Compound  Symmetry  Functional  Conventional cell volume (hexagonal axes, Z = 6) [Å³]
Au₃Sn₂Pb  R32  PET-OMat-S (machine-learned potential)  890.9